When NH4CH2NS2 (Cc) is calculated with HSE, the theoretical minimum direct band gap is 3.91 eV and the theoretical band gap with SOC is 3.73 eV.